First-principles data

LaRuPtGe2 (P4/nmm)
functional: r2SCAN meta-GGA
imaginary part of the dielectric constant due to interband transitions at 0.5 eV: 27
imaginary part of the dielectric constant due to interband transitions at 0.75 eV: 40
imaginary part of the dielectric constant due to interband transitions at 1 eV: 41
imaginary part of the dielectric constant due to interband transitions at 1.25 eV: 27
imaginary part of the dielectric constant due to interband transitions at 1.5 eV: 23
imaginary part of the dielectric constant due to interband transitions at 2 eV: 18

amorphous 72SiO2-28MgO (mol%)
functional: r2SCAN meta-GGA
remark: a learned potential made the glass
formation energy per atom (ΔE_f): -2.903 eV per atom

Ra2Mn2OSe2F2 (I4/mmm)
functional: r2SCAN meta-GGA
V/N: 21.0 A^3/atom

B2 YAu
functional: r2SCAN meta-GGA
real permittivity ε′ at 633 nm: -3.1
imaginary dielectric function ε_2(633 nm): 6.0

CsCr3Te5 (C2/m)
functional: r2SCAN+rVV10
Te-projected spin moment magnitude from a calculation with spin-orbit coupling: 0.17 Bohr magnetons
total spin moment (SOC included): 9.10 μB per formula unit

La6SiSe2S3 (C2/m)
functional: r2SCAN+rVV10
single-crystal elastic constant C46: -12.3 GPa

zirconium molybdate (ZrMo2O8) (C2/m), substitutional hafnium impurity at the zirconium site, substituted fraction x = 1/4
functional: r2SCAN+rVV10
remark: doubtful: the cells may differ in a second way, such as a distortion that only some of them made, so their differences needn't come from the stated change
lattice constant a: 10.24 Å
cell parameter along the b axis: 5.856 Å
cell length c: 5.634 Å
relative change in volume per atom: 7.559 %

ferroferric oxide (Fe3O4) (Imma), start: HSE06
functional: G0W0 from HSE06
exchange splitting of the conduction band minimum from G0W0 on top of HSE06: 0.98 eV
exchange splitting of the valence band maximum from G0W0 on top of HSE06: 1.85 eV

BaAg(SO4)2 (P-1)
functional: r2SCAN meta-GGA
θ_CW: -24 K

C8H10F3N3O3 (P-1)
functional: r2SCAN+rVV10
occupation n_2p per C atom: 2.3
mean energy of the filled carbon 2p states measured from the valence band edge: -5.68 eV
occupation n_1s per H atom: 0.6
mean energy of the filled hydrogen 1s states measured from the valence band edge: -5.89 eV
occupation n_2p per O atom: 4.5
mean energy of the filled oxygen 2p states measured from the valence band edge: -3.48 eV

SbSeCl (P321)
functional: r2SCAN+D4
sliding barrier ΔE_slide: 0.75 meV/Å²
sliding energy barrier (higher value if there are two interlayer gaps): 1.55 meV/Å²

Er2Al3Ge4 (Cmce)
functional: r2SCAN meta-GGA
V/N: 18.9 A^3/atom